DFT results

| formula | symmetry | case | theory | specific surface energy [J/m²] |
|---|---|---|---|---|
| tetragonal Mo-Ni-Zn compound MoNi9Zn2 (101) surface | P4/mmm | - | r2SCAN | 2.59 |
| Y2SiSe | I41/amd | (001) surface | r²SCAN+rVV10 | 0.90 |
| cubic RhPS (100) surface | P213 | - | r²SCAN+rVV10 | 1.61 |
| orthorhombic Rb-Au compound Rb3Au7 (010) surface | Cmmm | terminated by half a layer of Au, with Rb beneath | r2SCAN | 0.48 |